Simulation summary

1. Be2PF (space group No. 166), element: P: an NMR calculation (GIPAW in r2SCAN-L) maximum ³¹P shielding span 377 ppm